Formula & Space group & Case & Functional & Remark & Result \\
\hline
BiFeO4 & Cmmm & - & HSE06 hybrid DFT & - & magnitude of the largest Fe magnetic moment within atomic spheres 4.05 μ_B \\
Ag5In2Cl12 & C2/m & - & r2SCAN+rVV10 & - & phonon contribution to the Helmholtz free energy (T = 50 K) 24 meV atom⁻¹; phonon contribution to the Helmholtz free energy (T = 100 K) 17 meV atom⁻¹; phonon contribution to the Helmholtz free energy (T = 200 K) -9 meV atom⁻¹; phonon contribution to the Helmholtz free energy (T = 298 K) -46 meV atom⁻¹; phonon contribution to the Helmholtz free energy (T = 600 K) -204 meV atom⁻¹; phonon contribution to the Helmholtz free energy (T = 1000 K) -472 meV atom⁻¹ \\
theta-Al2O3 & - & N–vacancy complex (N_O–V_Al) & PBE0 & N_O–v_Al can rearrange into a lower defect & (+/0) defect level above the top of the valence band 2.84 eV; (0/2-) defect level above the top of the valence band 3.06 eV \\
LiY(BH4)4 & P-42m & electrons & r2SCAN+SOC & - & highest power factor normalised by the relaxation time at 300 K 10 ×10¹⁰ W/(m K² s); highest power factor normalised by the relaxation time at 600 K 20 ×10¹⁰ W/(m K² s); highest power factor normalised by the relaxation time at 900 K 28 ×10¹⁰ W/(m K² s) \\
BaSr(CO3)2 & C2/c & holes & r2SCAN+SOC & - & thermoelectric power at 600 K and a carrier density of 1e+18 cm⁻³ 742 uV/K; thermoelectric power at 600 K and a carrier density of 1e+19 cm⁻³ 544 uV/K; thermoelectric power at 600 K and a carrier density of 1e+20 cm⁻³ 346 uV/K; thermoelectric power at 600 K and a carrier density of 1e+21 cm⁻³ 149 uV/K \\
MgHf5Ru6 & Immm & - & r2SCAN meta-GGA & - & ratio of absorption cross-section to particle volume for a small sphere suspended in water at wavelengths of 400 to 700 nm 10 μm²/μm³; ratio of absorption cross-section to particle volume for a small sphere suspended in water at wavelengths of 700 to 1350 nm 6.2 μm²/μm³ \\
Ca2MgIn8 & P4/mmm & - & r2SCAN meta-GGA & - & electronic density of states at the Fermi level N(EF) 0.43 per eV per atom \\
Sc3MoO7 & C2221 & - & HSE06 hybrid DFT & - & magnitude of the largest Mo magnetic moment within atomic spheres 0.49 μ_B \\
AuHfN & Pmmn & - & r2SCAN meta-GGA & - & CIELAB lightness L* 70; a* 6; b* (CIELAB color) 9; CIE 1976 a,b chroma 11 \\
SrS3O10 & P21/c & - & r2SCAN meta-GGA & - & average Sr Bader charge 1.77 e; average S Bader charge 3.96 e; average O Bader charge -1.37 e \\
Fe3Ni & P4/mmm & - & r2SCAN+SOC & - & μ₀M_spin 2.35 T \\
cubic Al(110) deposited on cubic Co2FeGa(110) & - & - & r2SCAN+rVV10 & - & work of separation 3.43 J/m^2; shortest distance across the interface 2.39 Å; CPD -0.490 eV \\
AlP(001)/LaPt5 interface & - & - & r2SCAN meta-GGA & - & interface energy E_int 0.41 J/m^2 \\
RbKAu4As2 & I-4 & - & r2SCAN+rVV10 & - & Rb-site Vzz 3.71 ×10²¹ V/m²; asymmetry parameter η of the Rb EFG tensor 0.00; magnitude of CQ(Rb) 12.0 MHz; highest NQR transition frequency for Rb 5.98 MHz; K-site Vzz 1.30 ×10²¹ V/m²; asymmetry parameter η of the K EFG tensor 0.00 \\
Ti3As & P42/n & - & r2SCAN meta-GGA & - & Bader volume averaged over Ti sites 14.1 Å3; Bader volume averaged over As sites 23.4 Å3 \\
NaYO2 & C2/c & - & r2SCAN shifted to the HSE06 gap & - & index of refraction at 589 nm approximately perpendicular to the bc-plane 1.81; b-axis refractive index at 589 nm 1.85; n (λ = 589 nm, E at 9° to c) 1.87 \\
C12H8Br2AuN4 & P-1 & - & PET-OMat-S (machine-learned potential) & doubtful: it includes the strain energy of another functional's geometry & formation energy 0.01 eV/atom \\
MgAgGa2 & I4/mmm & - & r2SCAN meta-GGA & - & worst-axis ρ0λ 12.9 ×10⁻¹⁶ Ω m² \\
Nb2BAs & P63/mmc & - & r2SCAN meta-GGA & - & per-atom electron population of the occupied Nb(4d) states 4.1; normalized first moment of the occupied Nb 4d projected density of states about EF -2.94 eV; per-atom electron population of the occupied B(2p) states 2.5; normalized first moment of the occupied B 2p projected density of states about EF -2.90 eV; per-atom electron population of the occupied As(4s) states 1.5; normalized first moment of the occupied As 4s projected density of states about EF -11.59 eV \\
BaAg2Hg2O4 & P4/nbm & electrons & r2SCAN+SOC & - & thermoelectric power at 300 K and a carrier density of 1e+18 cm⁻³ -349 uV/K; thermoelectric power at 300 K and a carrier density of 1e+19 cm⁻³ -165 uV/K; thermoelectric power at 300 K and a carrier density of 1e+20 cm⁻³ -47 uV/K \\
Li2ThP2 & P-3m1 & - & r2SCAN meta-GGA & - & electron effective mass for density of states calculations 2.2 m_e; effective density of states in the conduction band at 300 K 8.4e+19 per cm³; energy separation to the next conduction band 0.99 eV; hole effective mass mh* 0.87 m_e; hole density-of-states effective mass 2.3 m_e; effective density of states in the valence band at 300 K 8.9e+19 per cm³ \\
Cu2CdSnTe3Se & Cm & - & r2SCAN+SOC & The undoped crystal's own electrons and holes change the coefficient by 10 μV/K or more up to 10¹⁹ per cm³ at 300 K, up to 10²⁰ at 600 K and up to 10²⁰ at 900 K, and the second set's often at heavier doping and lower temperature too. Those values, of which some even have their sign reversed, hang on the gap, and on giving electrons and holes the same relaxation time. r2SCAN usually makes a gap too narrow. HSE06 gives these bands a gap of 0.51 eV & thermopower S (undoped, T = 300 K) -58 uV/K; thermopower S (undoped, T = 600 K) -55 uV/K; thermopower S (undoped, T = 900 K) -46 uV/K \\
Y2ScCu3 & P4/mmm & - & r2SCAN meta-GGA & - & Im ε_inter at ħω = 3 eV 6.7; Im ε_inter at ħω = 5 eV 7.9 \\
Ca3Si8P14 & P21/c & Se on P's site, site 4e at 0.41 0.1 0.29 & HSE06 hybrid DFT & further charges may be stable & (+/-) defect level above the top of the valence band 1.13 eV; (+/-) defect level below the bottom of the conduction band 0.39 eV \\
FeNiCu & P4/nmm & - & r2SCAN meta-GGA & - & formation energy 0.00 eV/atom \\
CuZrTiSe4 & Imma & Cu migration by the interstitial mechanism, path: the easiest that leads in all three directions & r2SCAN on a learned potential's paths & - & energy barrier for 3D migration 0.31 eV \\
NpIr5P2 & Immm & 193Ir Mössbauer spectrum & r2SCAN meta-GGA & - & average isomer shift relative to Ir metal -0.24 mm/s \\
Sr3Pd2O5(001) surface & Immm & - & r2SCAN meta-GGA & - & surface energy γ 0.71 J/m^2 \\
NbC(100)/monolayer PtS2 & - & - & r2SCAN+rVV10 & - & unrelaxed work of separation W_sep 1.19 J/m^2; interfacial spacing 2.64 Å; contact work function 3.70 eV; ΔE_vac on adding the sheet 1.24 eV \\
Ag2GeO3 & P212121 & Cl on the O site (Cl_O), Wyckoff position 4a (0.15, 0.92, 0.96) & r2SCAN with HSE06 band edges & further charges may be stable & (+/0) defect level above the top of the valence band 1.23 eV; (+/0) defect level below the bottom of the conduction band 0.08 eV \\
HfZrO4 & Pc & Al–Ga complex (Al_Zr–Ga_Hf), ordered alloy structure & HSE06 hybrid DFT & the host may rearrange around Al_Zr–Ga_Hf(+1); shallow levels aren't counted & highest thermodynamically stable charge state 1 e \\
Ag(111) on TiO2(101) (anatase type) & - & - & r2SCAN+rVV10 & this method failed a lab check: a work of adhesion's change between two substrates & work of separation 0.660 J/m^2; work of adhesion (capped at twice the metal surface energy) 0.657 J/m^2; angle of contact 118 deg \\